First-principles data

rocksaline MgMoN2, -0.8% uniaxial strain along [11-20] / r2SCAN / min. optical phonon freq. at Γ (imag. as negative) 124.7 cm^-1 / average lattice thermal conductivity at 300 K 56.02 W/m-K / lattice thermal conductivity perpendicular to the c axis at 300 K 68.61 W/m-K / c-axis component of the lattice thermal conductivity tensor at 300 K 30.84 W/m-K / isotopically pure lattice thermal conductivity κ_pure at 300 K, averaged over x, y and z 68.71 W/m-K